Q: What does HSE06, as a correction to r2SCAN+rVV10 give for the (001) NbVO2(AsO4)2 surface (space group P4/n, tetragonal)?
A: The surface HSE06 ionization potential is 9.83 eV.

Task: estimate the HSE06, as a correction to r2SCAN+rVV10 result for the (100) Zn2TaN3 surface (space group Cmc21, orthorhombic).
Answer: surface HSE06 ionization potential 6.33 eV and surface EA (HSE06) 2.84 eV

Q: What does HSE06, as a correction to r2SCAN+rVV10 give for the (010) NaMnAsO4 surface (space group Pnma, orthorhombic) (remark: about 0.7 eV less on a face of like energy)?
A: The surface HSE06 ionization potential is 5.94 eV and the EA (HSE06, most stable surface) is 2.44 eV.

Task: estimate the HSE06, as a correction to r2SCAN+rVV10 result for the (001) Cu2HgSiTe4 surface (space group I-42m, tetragonal) (remark: about 0.4 eV more on a face of like energy).
Answer: surface HSE06 ionization potential 4.85 eV and EA (HSE06, most stable surface) 3.90 eV